DFT results

Q: What does r²SCAN give for GdZnAsO [P4/nmm]?
A: The hole effective mass in the ab plane is 0.29 m₀ and the effective hole mass along the crystallographic c axis is 1.9 m₀.

Task: estimate the r2SCAN+rVV10 result for Rb2Tb2ZrS6 [C2/m].
Answer: mh* along b 0.55 m₀, mh* (∥ a) 0.60 m₀ and effective mass of holes along c* 20 m₀

Q: What does r2SCAN+rVV10 give for C16H12NiO12 [P-1]?
A: The hole effective mass at 4° from the normal to the bc plane is 40 m₀.

Task: estimate the r2SCAN+rVV10 result for olivine-type Ca2SnS4.
Answer: mh* (∥ a) 1.0 m₀, mh* along b 1.2 m₀ and effective hole mass along the crystallographic c axis 2.4 m₀

Task: estimate the r²SCAN result for Sr5Nb4O15 [P-3c1].
Answer: hole effective mass in the ab plane 4.8 m₀ and effective hole mass along the crystallographic c axis 24 m₀

Task: estimate the r2SCAN+U result for perovskite sodium manganese trifluoride.
Answer: mh* (∥ a) 7.1 m₀ and effective hole mass along the crystallographic c axis 13 m₀

Q: What does r2SCAN+U give for UMoO5 [Pcca]?
A: The mh* (∥ a) is 0.74 m₀ and the effective hole mass along the crystallographic c axis is 2.1 m₀.

Task: estimate the r²SCAN result for NaLiV2O6 [C2/c].
Answer: hole effective mass at 12° from the normal to the bc plane 5.2 m₀, effective mass of holes at 12° to the c-axis 32 m₀ and mh* along b 34 m₀

Q: What does r²SCAN give for RhSbSe [Pca2_1]?
A: The mh* along b is 0.34 m₀, the mh* (∥ a) is 0.45 m₀ and the effective hole mass along the crystallographic c axis is 0.59 m₀.

Q: What does r²SCAN give for Li3Cu2F7 [Cmc2_1]?
A: The effective hole mass along the crystallographic c axis is 18 m₀ and the mh* along b is 20 m₀.

Task: estimate the r²SCAN result for SmGdO2Cl2 [P4mm].
Answer: hole effective mass in the ab plane 1.6 m₀ and effective hole mass along the crystallographic c axis 5.7 m₀

Task: estimate the r²SCAN result for SrAg2ZrF8 [Pmmm].
Answer: mh* along b 7.1 m₀

Q: What does r2SCAN+U give for Rb2NiPd2O6 [C2/m]?
A: The mh* along b is 11 m₀, the hole effective mass along a* is 12 m₀ and the effective hole mass along the crystallographic c axis is 27 m₀.

Task: estimate the r²SCAN result for CsTaV2O8 [P2_1/m].
Answer: mh* along b 7.3 m₀, hole mass 11° off [101] 12 m₀ and hole mass 23° off [10−1] 29 m₀

Q: What does r2SCAN+rVV10 give for Pb2NpS4 [Pbam]?
A: The mh* (∥ a) is 0.37 m₀, the effective hole mass along the crystallographic c axis is 0.49 m₀ and the mh* along b is 0.90 m₀.

Q: What does r2SCAN+rVV10 give for Bi6AtO12 [R-3]?
A: The hole effective mass in the ab plane is 11 m₀ and the effective hole mass along the crystallographic c axis is 1.9 m₀.